We ran DFT (LDA) on Al6PAs5 (space group P3m1) and found that its conventional cell volume (Z = 1) is 265.0 Å³. When rhombohedral InSc2Se (space group R-3m) is calculated with DFT-r2SCAN, the conventional cell volume (hexagonal axes) is 268.8 Å³ and the number of atoms in the cell is 12. When orthorhombic Hg3CdMgTe5 (space group Imm2) is calculated with DFT-r2SCAN, the conventional cell volume is 702.1 Å³ and the number of formula units Z is 2. When cubic Ru4CrV3 (space group Im-3m) is calculated with DFT-r2SCAN (remark: doubtful), the conventional cell volume (16 atoms) is 215.4 Å³. We ran r2SCAN+rVV10 on monoclinic FeBi7Sb24Se48 (space group Cm) and found that its conventional cell volume is 4526 Å³ and its number of formula units Z is 2. We ran PBE+U on monoclinic AlScCu2O4 (space group C2/m) and found that its conventional cell volume (16 atoms) is 187.4 Å³ and its volume per atom is 11.72 Å³. When CoNi5 (space group P-6m2) is calculated with DFT-HSE06, the conventional cell volume (6 atoms) is 67.80 Å³. We ran r2SCAN+rVV10 on tetragonal NiIrGe (space group P4/nmm) and found that its conventional cell volume (Z = 2) is 78.17 Å³ and its volume per atom is 13.03 Å³. We ran DFT-r2SCAN on rhombohedral Nb3V4 (space group R-3m) and found that its conventional cell volume (hexagonal axes) is 322.7 Å³ and its number of formula units Z is 3. We ran DFT-PBE on monoclinic Ag4K2S3 (space group C2/m) and found that its conventional cell volume (36 atoms) is 850.0 Å³ and its volume per atom is 23.61 Å³. We ran DFT-r2SCAN on orthorhombic SnSrS3 (space group Pnma) and found that its conventional cell volume is 459.4 Å³ and its number of atoms in the cell is 20. When tetragonal BaO2 (space group I4/mmm) is calculated with r2SCAN+rVV10, the conventional cell volume (Z = 2) is 97.92 Å³.